With self-consistent phonons (a learned potential corrected by r²SCAN, on DFT's structure as the potential relaxed it when warm), we obtain for Ca3In2O6 (space group #55) (temperature: 300) a SCPH lowest static phonon frequency of the superlattice at room temperature with an interatomic potential corrected to the r2SCAN level of 30 cm^-1, a SCPH static frequency of the lowest cell-doubling phonon at room temperature with an r2SCAN-corrected MLIP of 61 cm^-1, a static SCPH frequency of the lowest zone-center optical mode at room temperature using an r2SCAN-corrected MLIP of 30 cm^-1, a σ^A (300 K, SCPH, r²SCAN-corrected ML potential) of 0.243, a SCPH atomic volume at room temperature using an r2SCAN-corrected potential of 13.48 Å³/atom and a vibrational free energy F_vib at room temperature (SCPH, r²SCAN-corrected ML potential) of 26.4 meV/atom.